Calculated properties

## Ge₂SiO₆ in C2/c, Vac_O defect, 8f site at (0.25, 0.05, 0.71), most favorable growth conditions for the defect
r²SCAN with HSE06 band edges results
remark: further charges may be stable
charge-state +2 formation energy (EF at the VB maximum): -2.85 eV
charge-state 0 formation energy (EF at the VB maximum): 0.36 eV

## Li₃Tb₂YS₆ in C2/m
DFT-r2SCAN results
distance between the nearest lithium and sulfur atoms: 2.73 Å
distance between the nearest yttrium and sulfur atoms: 2.73 Å
distance between the nearest terbium and sulfur atoms: 2.74 Å

## Zn₄Se₃S in P4̄3m, Sᵢ defect, in the growth limit that most favours this defect
r²SCAN with HSE06 band edges results
formation energy (EF = Eg/2): 2.42 eV

## V3Ni6Ga in P21/m
DFT-r2SCAN results
closest Ni–Ni contact distance: 2.43 Å
distance between the nearest nickel and gallium atoms: 2.44 Å
distance between the nearest vanadium and nickel atoms: 2.44 Å
closest V–V contact distance: 2.48 Å

## β-Ga₂O₃ (010) covered by Be
r²SCAN with HSE06 band edges results
remark: this method failed its lab check
n-type Schottky barrier: 0.00 eV
p-type Schottky barrier: 4.19 eV

## InAl₃P₂Sb₂ in Cmm2
SG4 results
calculated band gap Eg: 0.4 eV

## Ca₄ScAg₅ in P4/mmm
DFT-r2SCAN results
Sc-site Vzz: 1.46 ×10²¹ V/m²
(Vxx − Vyy)/Vzz at the Sc site: 0.00
absolute value of eQV_zz/h at the scandium nucleus: 7.77 MHz
position of the highest-frequency peak in the scandium NQR spectrum: 1.66 MHz

## Fr₂Pd₃S₄ in Fmmm
r²SCAN+rVV10 results
energy above the ground-state hull: 0.0 meV per atom
mass density: 6.15 g/cm³
formation enthalpy with spin-orbit coupling: -0.870 eV per atom

## Mn₂Fe₃Co₂Pt in C2/m, ε_[001] = +2.4%, uniaxial
DFT-PBEsol results
net spin moment: 2.2 μ_B/atom

## La₂MnZnAs₂O₂ in P4̄m2
DFT-r2SCAN results
CBM effective mass: 0.72 m_e

## Y₂Ni₁₅Zn₂ in R3̄m
DFT-r2SCAN results
⟨V_Bader⟩(Y): 14.0 Å3
⟨V_Bader⟩(Ni): 12.4 Å3
⟨V_Bader⟩(Zn): 11.6 Å3

## MnAl₂(0 1 0) in Cmcm, terminated by Al over Mn
DFT-r2SCAN results
surface energy σ: 1.7 J/m^2

## In5PSb4 in R3m
PET-OMAD-S (machine-learned potential) results
polycrystalline shear modulus in the Voigt-Reuss-Hill approximation: 20.50 GPa
Young's modulus E in the Hill approximation: 53.22 GPa
C11: 74.43 GPa
C12: 28.67 GPa
C13: 26.96 GPa
C33: 81.85 GPa

## NaAl₂S₃I in Cm, -2.25% biaxial strain parallel to (001)
mBEEF results
remark: doubtful: the cell may not be fully relaxed
calculated band gap Eg: 3.3 eV

## Y₅Sn₃(101̄1) in P6₃/mcm, terminated by Y over Sn
DFT-r2SCAN results
mean of the two principal surface stresses (tension positive): 0.9 N/m

## magnesium germanium nitride in I4̄2d, Li_Mg defect
r²SCAN with HSE06 band edges results
remark: further charges may be stable
zero-phonon line energy E_ZPL for capture of an electron by the defect with charge 0: 2.93 eV
relaxation energy for electron capture in charge state 0: 0.72 eV
average phonon energy for electron capture in charge state 0: 62 meV
lower-bound estimate of the Huang–Rhys parameter S for electron trapping in charge state 0: 11.7
classical barrier height Eb for radiationless electron capture at defect charge 0: 1.70 eV
vertical emission energy for radiative electron capture by the 0 state: 2.21 eV